Pd6CuGa (P4/mmm) by r2SCAN meta-GGA -> volume of the conventional unit cell 115.2 Å³, number of atoms in the cell 8, volume per atom 14.40 Å³
marcasite-type osmium diantimonide by DFT (PBEsol) -> unit-cell volume 127.9 Å³, number of atoms in the cell 6
CuAgAu14 (Amm2) by r2SCAN meta-GGA -> cell volume (32 atoms) 551.0 Å³
In4As3P (P-43m) by MACE-MPA-0 (machine-learned potential) -> unit cell volume (8 atoms) 231.0 Å³
BeAg2PbTe4 (Ama2) by PET-MAD-S 1.6 (machine-learned potential) -> cell volume (32 atoms) 1010 Å³, volume per atom 31.58 Å³
AuCu3-type PuAl3 by HSE06 hybrid DFT (remark: not the ground state) -> volume of the conventional unit cell (4 atoms) 76.92 Å³, volume per atom 19.23 Å³
AgSe3 (Im-3m) by r2SCAN+D4 -> unit-cell volume 166.9 Å³, number of formula units Z 2, volume per atom 20.86 Å³
Ag5CuBi2 (Pm) by PBE+D3(BJ) -> cell volume 155.8 Å³, number of atoms in the cell 8